Simulation summary

Ca3Cd2 (Immm) by PET-OMAD-S (machine-learned potential) => unit-cell volume 303.8 Å³, number of atoms in the cell 10
SrCaTiSnO6 (Pmm2) by DFT (r2SCAN) => unit-cell volume (10 atoms) 126.4 Å³, volume per atom 12.64 Å³
LaPt4Al3 (C2/m) by SevenNet-0 (machine-learned potential) => unit-cell volume (Z = 2) 289.9 Å³, volume per atom 18.12 Å³
Ag2ScAlO4 (R-3m) by SevenNet-l3i5 (machine-learned potential) => unit-cell volume (hexagonal axes, 48 atoms) 614.4 Å³, volume per atom 12.80 Å³